{"compound": "m-HfO2", "system": "fluorine–carbon defect pair (F_i–C_O)", "method": "PBE0", "remark": "C_O–F_i(+5) can rearrange into a lower defect; C_O–F_i(+5) may not be converged; C_O–F_i can rearrange into a lower defect; the host may rearrange around C_O(+6); C_O(+6) may not be converged; F_i can rearrange into a lower defect", "E_bind for C_O^{6+} + F_i^{-} ⇌ (C_O-F_i)^{5+} (> 0 is attractive) [eV]": 1.51}